DFT results

Calculations on Sc2Au2SnSi in R3m with r²SCAN yield a volume of the unit cell (hexagonal axes) of 378.0 Å³ and a number of formula units Z of 3.
Calculations on ordered K₀.₅Na₀.₅AgTe in P-3m1 with MACE-MPA-0 (machine-learned potential) yield a volume of the unit cell (6 atoms) of 175.2 Å³.